DFT results

formula  symmetry  theory  result
Ca3AgGa3Ge2  P-62m, No. 189  DFT (r2SCAN)  mean imaginary dielectric constant ε₂ due to interband transitions at wavelengths of 800 to 2500 nm 25
Mg3FeO4  C2/m  r2SCAN+U  closest Fe–O contact distance 2.07 Å; closest Mg–O contact distance 2.08 Å